ScF3 [P6/mmm]
functional: r²SCAN
mean net atomic charge of Sc from Bader analysis: 2.29 e
mean net atomic charge of F from Bader analysis: -0.76 e

LaCu2Al5 [Immm]
functional: r²SCAN
zz component of the La electric-field-gradient tensor in its principal axis system: 9.04 ×10²¹ V/m²
lanthanum electric field gradient (EFG) asymmetry parameter: 0.23
abs(CQ) for La: 45.0 MHz
highest ν_NQR(La): 9.59 MHz
zz component of the Cu electric-field-gradient tensor in its principal axis system: 0.94 ×10²¹ V/m²
copper electric field gradient (EFG) asymmetry parameter: 0.68

Li2TiI6 [R-3]
functional: PET-OMAD-S+D3(BJ) (machine-learned potential)
lowest Γ-point phonon frequency excluding acoustic modes (imaginary reported as negative): 53.42 cm⁻¹

ScPd6Sn [P4/mmm]
functional: r²SCAN
ε2^inter(0.5 eV): 21
ε2^inter(0.75 eV): 21
ε2^inter(1 eV): 33
ε2^inter(1.25 eV): 43
ε2^inter(1.5 eV): 43
ε2^inter(2 eV): 24

La6UO12 [R-3]
functional: r²SCAN
incompressibility: 127 GPa

AgVWO6 [P-31c]
functional: r²SCAN
in-plane (ab) hole effective mass: 1.3 m_0
effective mass of holes in the c direction: 0.60 m_0

Fd-3m LaRh2(110) on F-43m InAs(110)
functional: r2SCAN+rVV10
minimum distance across the interface d_min: 2.35 Å
interface dipole: -0.69 eV

hexagonal Pd2Si(0001)/cubic CeO2(111) contact
functional: r2SCAN+rVV10 with HSE06 band edges
remark: this method failed a lab check: a barrier's change between two metals on one substrate
Schottky barrier height for electrons: 0.75 eV
Schottky barrier height for holes: 2.73 eV

Hg2AsF6 [C2/m]
functional: r2SCAN+rVV10
F 2p electron count per atom (filled states): 5.5
fluorine 2p band centre (filled states only, Fermi level at zero): -5.35 eV

V2CoGa [Immm]
functional: r²SCAN
total magnetic moment per atom: 0.00 μ_B/atom

ThI2Cl2 [C2/m]
functional: r2SCAN+rVV10
occupied Cl 3p band center relative to the valence band maximum: -2.94 eV

LaTlSeTe [R3m]
functional: PBEsol
ΔEf: -1.24 eV/atom

ScCu5Zn7 [Imm2]
functional: r²SCAN
width of the photon-energy range with hyperbolic dispersion: 0.00 eV
mean imaginary part of the interband dielectric function from 800 to 2500 nm: 63

Pa3UN7 [Cmcm]
functional: r²SCAN
Pa 6d electron count per atom (filled states): 1.8
occupied Pa 6d band center relative to the valence band maximum: -3.16 eV
Pa 5f electron count per atom (filled states): 1.6
occupied Pa 5f band center relative to the valence band maximum: -1.55 eV
U 6d electron count per atom (filled states): 1.9
occupied U 6d band center relative to the valence band maximum: -3.31 eV

IrPdGe2 [Pmn21]
functional: r²SCAN
density of states at the Fermi level with spin-orbit coupling: 0.16 per eV per atom

TlBi2O4Cl [P4/mmm]
functional: r²SCAN
nearest-neighbour Bi–O distance: 2.22 Å
nearest-neighbour Tl–O distance: 2.38 Å
nearest-neighbour Bi–Cl distance: 3.39 Å